Calculated properties

SrZnAsF (P4/nmm), C on As's site, in the growth that favours it most by r2SCAN with HSE06 band edges (remark: further charges may be stable) → formation energy with the Fermi level at midgap 2.67 eV
aluminum(III) oxide (Pbcn), F substitutional on O, Wyckoff 4c, x = 0, y = 0.95, z = 0.25, in the chemical potential limit that most favors the defect by r2SCAN with HSE06 band edges (remark: further charges may be stable) → formation energy with the Fermi level at midgap -0.03 eV
Sb2AsS2 (C2/m), Br substitutional on S, 4i site, fractional coordinates 0.2, 0, 0.74, growth regime where this defect forms most readily by r2SCAN+rVV10 with HSE06 band edges (remark: further charges may be stable) → formation energy with the Fermi level at midgap 0.51 eV
Sr4BiI5 (C2/m), Te on I's site, site 4i at 0.33 0 0.15, in the growth that favours it most by r2SCAN+rVV10 with HSE06 band edges (remark: further charges may be stable) → formation energy with the Fermi level at midgap 0.59 eV
AgAlSiSe4 (I-4), V on Al's site, in the growth that favours it most by r2SCAN+rVV10 with HSE06 band edges → formation energy with the Fermi level at midgap 0.73 eV
CsSmSiS4 (P212121), Al substitutional on Si, optimal growth conditions for forming the defect by r2SCAN+rVV10 with HSE06 band edges → formation energy with the Fermi level at midgap 0.21 eV
SrSn3S4 (Pm), Li substitutional on Sr, optimal growth conditions for forming the defect by r2SCAN+rVV10 with HSE06 band edges → formation energy with the Fermi level at midgap -0.04 eV
Mg2CdSe3 (Cc), interstitial Mg, in the growth that favours it most by r2SCAN+rVV10 with HSE06 band edges (remark: further charges may be stable) → formation energy with the Fermi level at midgap 1.03 eV
Sr3Ga3SbSi2O14 (P321), Sr vacancy, in the growth that favours it most by r2SCAN with HSE06 band edges → formation energy with the Fermi level at midgap 2.37 eV
ZrSi2O6 (C2/c), F substitutional on O, at (0.14, 0.26, 0.21), Wyckoff 8f, defect E_form minimized over allowed chemical potentials by r2SCAN with HSE06 band edges (remark: further charges may be stable) → formation energy with the Fermi level at midgap -0.25 eV
rutile titanium(IV) oxide (P42/mnm), F interstitial, optimal growth conditions for forming the defect by r2SCAN with HSE06 band edges → formation energy with the Fermi level at midgap 3.00 eV
CuMg2InS4 (I-42m), In on Mg's site, in the growth that favours it most by r2SCAN with HSE06 band edges (remark: further charges may be stable) → formation energy with the Fermi level at midgap -0.11 eV
SrCuScSe2S (Cmcm), F substitutional on S, optimal growth conditions for forming the defect by r2SCAN with HSE06 band edges (remark: further charges may be stable) → formation energy with the Fermi level at midgap 1.51 eV
β-cadmium diphosphide (P43212), C substitutional on P, 8b lattice site, (x, y, z) = (0.02, 0.02, 0.63), growth limit where this defect forms most easily by r2SCAN with HSE06 band edges → formation energy with the Fermi level at midgap 2.14 eV
HgCd2S3 (Cc), Cd vacancy, 4a site (0.5, 0.08, 0.5), most favorable growth conditions for the defect by r2SCAN+rVV10 with HSE06 band edges (remark: further charges may be stable) → formation energy with the Fermi level at midgap 1.90 eV
Mg2HgZnS4 (I-42m), Mg vacancy, in the growth that favours it most by r2SCAN with HSE06 band edges (remark: further charges may be stable) → formation energy with the Fermi level at midgap 2.08 eV
Ba4B2ON4 (Cmce), Be substitutional on B, optimal growth conditions for forming the defect by r2SCAN with HSE06 band edges (remark: further charges may be stable) → formation energy with the Fermi level at midgap 1.08 eV
cubic lanthanum sesquioxide, Pr substitutional on La, Wyckoff position 24d at (0.28, 0, 0.25), chemical potential limit that minimizes the defect formation energy by r2SCAN with HSE06 band edges (remark: further charges may be stable) → formation energy with the Fermi level at midgap -0.01 eV
2H-molybdenum(IV) selenide (P63/mmc), Ta substitutional on Mo, optimal growth conditions for forming the defect by r2SCAN+rVV10 with HSE06 band edges → formation energy with the Fermi level at midgap -0.32 eV
Ca2PtSnO6 (P21/c), Li on Ca's site, in the growth that favours it most by r2SCAN with HSE06 band edges (remark: further charges may be stable) → formation energy with the Fermi level at midgap 0.89 eV
Cd2P6O17 (P21/c), In substitutional on Cd, optimal growth conditions for forming the defect by r2SCAN with HSE06 band edges (remark: By its imaginary polar vibration the perfect crystal would distort at 0 K, and these numbers are for the undistorted form) → formation energy with the Fermi level at midgap 0.24 eV
BiIn3Te6 (P21/m), In on Bi's site, in the growth that favours it most by r2SCAN+rVV10 with HSE06 band edges (remark: further charges may be stable) → formation energy with the Fermi level at midgap 0.38 eV
WMoTe2Se2 (P-6m2), vanadium substitutional on W, optimal growth conditions for forming the defect by r2SCAN+rVV10 with HSE06 band edges → formation energy with the Fermi level at midgap 0.26 eV
wolframite indium orthotantalate, Cl substitutional on O, 4g position, fractional coordinates 0.24, 0.12, 0.6, growth environment where the defect forms most readily by r2SCAN with HSE06 band edges → formation energy with the Fermi level at midgap 1.28 eV